First-principles data

crystal, space group, method, Drude plasma frequency [eV], rms Fermi velocity ⟨v_F²⟩^(1/2) [×10⁵ m/s], figure of merit ρ_0λ [×10⁻¹⁶ Ω m²]
V6GaGe, Pm-3, r²SCAN, 2.34, 1.58, 15.3